First-principles data

[r2SCAN+rVV10] (110) Cs2Rb2PdTe2Cl2 surface in #65: specific surface energy = 0.4 J m-2
[r2SCAN+U] CuFeO(PO4) in Pnma, (001) surface, ending in 2 O over Fe: specific surface energy = 0.7 J m-2
[r²SCAN] (001) Th2CN surface in #123: specific surface energy = 1.0 J m-2
[RPBE] (40-41) Cu3Pd13S7 surface in #160: specific surface energy = 0.7 J m-2
[HSEsol] (0001) Mg4PdAu2 surface in #166, 21.9 Å thin film (remark: doubtful: it includes the strain energy of another functional's geometry): specific surface energy = 0.9 J m-2
[r²SCAN] (102) Nb4NiSi surface in #124, NSP calculation: specific surface energy = 2.7 J m-2